{"compound": "Hf3TaAs", "space_group": "Pm-3m", "method": "WC", "unit cell volume [Å³]": 114.1, "number of atoms in the cell": 5}